compound & symmetry & functional & result \\
\hline
rhombohedral CrSe$_{3}$Zr & R$\bar{3}$ & r²SCAN+SOC & local orbital moment on Se for spin quantisation along the c axis 0.003 μB; local orbital moment on Se for spin quantisation along the a axis 0.003 μB \\
ZrVCo4 & F-43m & r²SCAN+SOC & local orbital moment on Zr for spin quantisation along the a axis -0.010 μB; local orbital moment on V for spin quantisation along the a axis -0.014 μB; local orbital moment on Co for spin quantisation along the a axis 0.073 μB \\
tetragonal Co$_{2}$In$_{5}$Mg & P4$_{2}$/m & r²SCAN+SOC & local orbital moment on Co for spin quantisation along the c axis 0.032 μB; local orbital moment on Co for spin quantisation along the a axis 0.042 μB \\
monoclinic CoMnSe$_{4}$ & P2/m & r²SCAN+SOC & μ$_{orb}$ of Co (spins ∥ b) 0.022 μB; Co orbital magnetic moment (spin quantization axis along [−0.04 0 1]) 0.015 μB \\
cubic FeNbRu$_{2}$ & Fm$\bar{3}$m & r²SCAN+SOC & local orbital moment on Nb for spin quantisation along the a axis -0.004 μB; local orbital moment on Fe for spin quantisation along the a axis 0.059 μB; local orbital moment on Ru for spin quantisation along the a axis 0.027 μB \\
monoclinic Cr$_{2}$MnNa$_{2}$Se$_{6}$ & C2/m & r²SCAN+SOC & μ$_{orb}$ of Mn (spins ∥ b) 0.023 μB \\
monoclinic Br$_{6}$Cu$_{2}$Mn & C2/c & r²SCAN+SOC & μ$_{orb}$ of Cu (spins ∥ b) 0.009 μB; μ$_{orb}$ of Mn (spins ∥ b) 0.012 μB; Cu orbital magnetic moment (spin quantization axis along [0.80 0 1]) 0.009 μB; Mn orbital magnetic moment (spin quantization axis along [0.80 0 1]) 0.011 μB \\
orthorhombic FeNi$_{2}$P & Pnma & r²SCAN+SOC & local orbital moment on Ni for spin quantisation along the c axis 0.006 μB \\
tetragonal FeIr$_{3}$La$_{2}$P$_{4}$ & P$\bar{4}$m2 & r²SCAN+SOC & local orbital moment on Fe for spin quantisation along the a axis 0.110 μB \\
orthorhombic FeVZr & Imma & r²SCAN+SOC & local orbital moment on Zr for spin quantisation along the a axis 0.000 μB; local orbital moment on V for spin quantisation along the c axis -0.022 μB \\
tetragonal Cs$_{2}$CuF$_{6}$ & I4/mmm & r²SCAN+SOC & local orbital moment on Cu for spin quantisation along the c axis 0.051 μB; local orbital moment on Cu for spin quantisation along the a axis 0.016 μB \\
cubic F$_{6}$MnRb$_{2}$V & Fm$\bar{3}$m & r²SCAN+SOC & local orbital moment on V for spin quantisation along the a axis -0.027 μB \\
Cu2CoGa & P4/mmm & r²SCAN+SOC & local orbital moment on Co for spin quantisation along the c axis 0.062 μB; local orbital moment on Co for spin quantisation along the a axis 0.063 μB \\
monoclinic Co$_{2}$Ni$_{5}$ & C2/c & r²SCAN+SOC & μ$_{orb}$ of Co (spins ∥ b) 0.070 μB \\
LuMn2 & Cmcm & r²SCAN+SOC & μ$_{orb}$ of Lu (spins ∥ b) -0.005 μB \\
tetragonal CoFeMoNi & I$\bar{4}$m2 & r²SCAN+SOC & local orbital moment on Fe for spin quantisation along the c axis 0.052 μB; local orbital moment on Co for spin quantisation along the c axis 0.042 μB; local orbital moment on Ni for spin quantisation along the c axis 0.014 μB \\
Sc4Co2Rh & R-3m & r²SCAN+SOC & local orbital moment on Rh for spin quantisation along the a axis 0.005 μB; Co orbital magnetic moment (spin quantization axis along [0.50 1 0.27]) 0.037 μB; Rh orbital magnetic moment (spin quantization axis along [0.50 1 0.27]) 0.005 μB \\
rhombohedral As$_{2}$ScTi & R$\bar{3}$m & r²SCAN+SOC & local orbital moment on Ti for spin quantisation along the c axis -0.004 μB; local orbital moment on Ti for spin quantisation along the a axis -0.005 μB \\
tetragonal Co$_{2}$Fe$_{2}$Ni & I4/mmm & r²SCAN+SOC & local orbital moment on Co for spin quantisation along the c axis 0.060 μB; local orbital moment on Ni for spin quantisation along the c axis 0.057 μB; μ$_{orb}$ of Co (spins ∥ b) 0.061 μB; μ$_{orb}$ of Ni (spins ∥ b) 0.051 μB \\
cubic MnRh$_{2}$Y & Fm$\bar{3}$m & r²SCAN+SOC & local orbital moment on Mn for spin quantisation along the a axis 0.008 μB; local orbital moment on Rh for spin quantisation along the a axis 0.021 μB \\
tetragonal CoPY & I4$_{1}$md & r²SCAN+SOC & local orbital moment on Co for spin quantisation along the c axis 0.050 μB; local orbital moment on Co for spin quantisation along the a axis 0.057 μB \\
rhombohedral F$_{6}$GaV & R$\bar{3}$ & r²SCAN+SOC & local orbital moment on V for spin quantisation along the c axis -0.028 μB; local orbital moment on V for spin quantisation along the a axis -0.039 μB \\
orthorhombic CoCuTi & Cmcm & r²SCAN+SOC & local orbital moment on Ti for spin quantisation along the a axis -0.008 μB; local orbital moment on Ti for spin quantisation along the c axis -0.006 μB \\
Cu2FeSe4 & Imma & r²SCAN+SOC & local orbital moment on Fe for spin quantisation along the c axis 0.069 μB; μ$_{orb}$ of Fe (spins ∥ b) 0.071 μB \\